Computed values

Crystal	Symmetry	Case	Method	Energy of mixing [meV atom⁻¹]	Ω (regular solution model) [eV per shared site]	Crystal density [g/cm³]	Relative volume of mixing ΔV_mix/V_Vegard [%]
NiAlGa (Ga content 50%)	Pm-3m	random solid solution	DFT (r2SCAN)	-1.9	-0.015	7.52	-0.1
Sn0.929Zr0.071O2	P4_2/mnm	random solid solution	DFT (r2SCAN)	5.6	0.253	6.78	0.1